Simulation summary

NiPdAu2O4 (space group C2/m) by r²SCAN+U -> elastic tensor component C44 51.4 GPa, elastic tensor component C55 35.1 GPa, elastic tensor component C66 29.3 GPa, elastic tensor component C15 34.2 GPa, elastic tensor component C25 8.7 GPa, elastic tensor component C35 0.6 GPa
Fe2Rh3Ir3 (space group Pmmm) by r2SCAN -> elastic tensor component C11 409 GPa, elastic tensor component C12 208 GPa, elastic tensor component C13 211 GPa, elastic tensor component C22 418 GPa, elastic tensor component C23 210 GPa, elastic tensor component C33 393 GPa
Ca2VO3(AsO4) (space group Cm) by r2SCAN -> elastic tensor component C11 155 GPa, elastic tensor component C12 52.5 GPa, elastic tensor component C13 66.4 GPa, elastic tensor component C22 110 GPa, elastic tensor component C23 73.6 GPa, elastic tensor component C33 119 GPa
AgCu2F4 (space group C2/c) by r2SCAN -> elastic tensor component C44 13.4 GPa, elastic tensor component C55 10.2 GPa, elastic tensor component C15 14.2 GPa, elastic tensor component C25 13.9 GPa, elastic tensor component C35 3.3 GPa
La3Mg3AuIn2 (space group P-62m) by r2SCAN -> elastic tensor component C11 70.3 GPa, elastic tensor component C12 32.1 GPa, elastic tensor component C13 47.2 GPa, elastic tensor component C33 75.3 GPa, elastic tensor component C44 39.5 GPa
La3YNi4 (space group Pmm2) by r2SCAN -> elastic tensor component C44 28.6 GPa, elastic tensor component C55 15.1 GPa, elastic tensor component C66 17.3 GPa
ScZr5N4 (space group C2/m) by r2SCAN -> elastic tensor component C46 1.2 GPa
Sr2MnN3 (space group P-1) by r2SCAN -> elastic tensor component C11 136 GPa, elastic tensor component C12 47.5 GPa, elastic tensor component C13 59.0 GPa, elastic tensor component C22 193 GPa, elastic tensor component C23 63.3 GPa, elastic tensor component C33 198 GPa